Computed values

- S1 Se3 W2 (space group P3m1): DFT-LDA unit-cell volume 113.9 Å³, number of formula units Z 1
- Al1 K1 Te2 (space group C2/c): HSE unit-cell volume (Z = 4) 605.0 Å³, volume per atom 37.81 Å³
- Si9 Sn1 (space group Imm2): r²SCAN unit-cell volume 427.6 Å³, number of formula units Z 2
- indium sulfide bromide (space group P3m1): r²SCAN+D3(BJ) unit-cell volume (3 atoms) 78.57 Å³
- Ca1 O6 Se1 Zn2 (space group R3): r²SCAN+D3(BJ) unit-cell volume (hexagonal axes) 326.8 Å³, number of atoms in the cell 30
- Ge2 Ni4 Zr1 (space group P4$_2$/mnm): r²SCAN unit-cell volume (Z = 2) 184.4 Å³
- BeCO3 (space group P21): r²SCAN+rVV10 unit-cell volume (10 atoms) 97.70 Å³
- tetragonal AIS: r²SCAN unit-cell volume (Z = 4) 394.2 Å³
- ordered Sc$_{0.5}$Ga$_{0.5}$N (space group P3m1): GGA-PBE unit-cell volume (4 atoms) 53.27 Å³
- BaInPdCd (space group R3m): r²SCAN+SOC unit-cell volume (hexagonal axes, 12 atoms) 345.1 Å³
- Bi1 Mg1 (space group P$\bar{6}$m2): r²SCAN (remark: doubtful: it relaxed to a cell whose proportions differ from the given one's by over 8%) unit-cell volume 55.33 Å³, number of atoms in the cell 2
- SrPd2Zn4 (space group Pnma): r²SCAN unit-cell volume 492.5 Å³, number of formula units Z 4
- cubic cadmium telluride: r²SCAN unit-cell volume (8 atoms) 282.7 Å³, volume per atom 35.33 Å³
- Bi12Se19 (space group R-3m): r²SCAN+rVV10 unit-cell volume (hexagonal axes, 93 atoms) 2677 Å³
- Ge2 In4 La2 Rh1 (space group I4/mmm): r²SCAN unit-cell volume (18 atoms) 438.6 Å³
- α-Ti (space group P63/mmc): GGA-PBE unit-cell volume (2 atoms) 34.88 Å³